Simulation summary

HfVAt6 in P-31m by r2SCAN+rVV10 shifted to the HSE06 gap => long-wavelength index of refraction 2.44, high-frequency dielectric constant 5.97, refractive index n (λ = 589 nm) 2.75, zero-frequency electronic birefringence Δn(0) 0.254, birefringence at 589 nm 0.615, lowest photon energy with direct absorption coefficient α_dir ≥ 1 μm⁻¹ 2.38 eV
CoAlPaO6 in P312 by r2SCAN+U shifted to the HSE06 gap => long-wavelength index of refraction 2.39, high-frequency dielectric constant 5.69, refractive index n (λ = 589 nm) 2.55, zero-frequency electronic birefringence Δn(0) 0.020, birefringence at 589 nm 0.033, ν_d 9.1
BiAlIrO6 in P-31c by DFT-r2SCAN => volume dependence of the magnetic moment, ∂ln m/∂ln V 1.10, bulk modulus −V(∂P/∂V) 132 GPa
Ca2In17 in R-3m by DFT-r2SCAN => imaginary part of the dielectric constant due to interband transitions at 3 eV 8.2, imaginary part of the dielectric constant due to interband transitions at 5 eV 2.2
NaRhS2 in P-3m1 by DFT-r2SCAN => min. optical phonon freq. at Γ (imag. as negative) 131.3 cm-1, average electronic part of the relative permittivity 9.580, isotropically averaged refractive index n(λ → ∞) 3.095
Cu2GaTe3 in Cc by r2SCAN+rVV10 => electric field gradient V_zz at Ga -2.14 ×10²¹ V/m², EFG asymmetry (Ga) 0.91, unsigned quadrupole coupling constant (QCC) of Ga 8.84 MHz, highest nuclear quadrupole resonance frequency of gallium 4.99 MHz
CuCo6Pd in Amm2 by DFT-PBEsol => electronic density of states near the Fermi level (within about 0.4 eV) 0.991 states/eV per atom, electron spin polarization in an energy window around E_F -68.64 %, largest single-site spin moment (m_max) 1.727 μB
YRu3Ga2 in P6/mmm by DFT-r2SCAN => magnetic moment per atom 0.4 μB per atom